First-principles data

compound & symmetry & functional & DOS at E_F [per eV per atom] \\
\hline
Ba2ZnGa5 & Cmcm & DFT (r2SCAN) & 0.27 \\